DFT results

Q: What does MACE-MPA-0 (machine-learned potential) give for MnHg$_{3}$Se$_{4}$ (space group P$\bar{4}$3m, no. 215) (-0.5% biaxial strain in the (111) plane)?
A: The strain energy is 0.317 meV/atom and the average in-plane normal stress (+ tensile, − compressive) is -0.344 GPa.

Q: What does r2SCAN meta-GGA give for RbLi4NbO5 (space group P-1)?
A: The conduction-band density-of-states effective mass is 6.1 m_e, the effective conduction band density of states (300 K) is 3.8e+20 per cm³, the ΔE to next CB is 0.02 eV, the effective hole mass is 3.7 m_e, the effective hole mass for density of states calculations is 8.4 m_e and the effective density of states at the valence band edge at 300 K is 6.1e+20 per cm³.

Q: What does r2SCAN meta-GGA give for Re$_{7}$CN$_{2}$ (space group P$\bar{3}$m1, no. 164)?
A: The compression modulus is 419 GPa.

Q: What does r2SCAN+rVV10 give for Pd$_{2}$O(SO$_{4}$) (space group P2/m, no. 10)?
A: The volume is 12 Å³/atom.